[r2SCAN with HSE06 band edges] La3CuO2S3 [Pnma], point defect F_O, site 4c at 0.43 0.25 0.49 (remark: further charges may be stable): (+1/0) defect level above the top of the valence band = 1.79 eV, (+1/0) defect level below the bottom of the conduction band = 0.03 eV
[HSE06] CuScS2 [P3m1], point defect Sc_i (remark: further charges may be stable): (+3/+2) defect level above the top of the valence band = 0.99 eV, (+3/+2) defect level below the bottom of the conduction band = 0.90 eV, (+2/+1) defect level above the top of the valence band = 1.74 eV, (+2/+1) defect level below the bottom of the conduction band = 0.15 eV
[r2SCAN with HSE06 band edges] BaSi2O2N2 [Pbcn], Ba vacancy (remark: further charges may be stable): (-1/-2) defect level above the top of the valence band = 0.95 eV, (-1/-2) defect level below the bottom of the conduction band = 3.48 eV
[HSE06] non-crystalline TeO2, point defect Hf_Te, mean over sites (remark: this method failed its lab check; a learned potential made the glass; the carrier often lies away from the defect): (+1/0) defect level above the top of the valence band = 0.69 eV, (+1/0) defect level below the bottom of the conduction band = 3.24 eV, (0/-1) defect level above the top of the valence band = 2.77 eV, (0/-1) defect level below the bottom of the conduction band = 1.15 eV
[DD-RSH-CAM] cadmium silicon phosphide [I-42d], point defect V_P (remark: further charges may be stable): (+3/+1) defect level above the top of the valence band = 0.30 eV, (+3/+1) defect level below the bottom of the conduction band = 1.74 eV, (+1/0) defect level above the top of the valence band = 0.82 eV, (+1/0) defect level below the bottom of the conduction band = 1.22 eV, (0/-1) defect level above the top of the valence band = 1.07 eV, (0/-1) defect level below the bottom of the conduction band = 0.98 eV
[DD-RSH-CAM] Ca5(BO3)3F [Cm], point defect N_O, site 4b at 0.43 0.23 0.24: (+2/+1) defect level above the top of the valence band = 0.72 eV, (+2/+1) defect level below the bottom of the conduction band = 7.64 eV, (+1/0) defect level above the top of the valence band = 2.34 eV, (+1/0) defect level below the bottom of the conduction band = 6.02 eV, (0/-1) defect level above the top of the valence band = 4.63 eV, (0/-1) defect level below the bottom of the conduction band = 3.73 eV
[HSE06] non-crystalline AlN, point defect B_Al, mean over sites (remark: this method failed its lab check in oxides; a learned potential made the glass; the carrier often lies away from the defect): (+1/0) defect level above the top of the valence band = 0.61 eV, (+1/0) defect level below the bottom of the conduction band = 2.91 eV, (0/-1) defect level above the top of the valence band = 3.35 eV, (0/-1) defect level below the bottom of the conduction band = 0.17 eV
[r2SCAN with HSE06 band edges] PZT 20/80 [Cmm2], point defect V_Zr (remark: further charges may be stable): (+3/0) defect level above the top of the valence band = 0.28 eV, (+3/0) defect level below the bottom of the conduction band = 2.93 eV, (0/-4) defect level above the top of the valence band = 0.51 eV, (0/-4) defect level below the bottom of the conduction band = 2.69 eV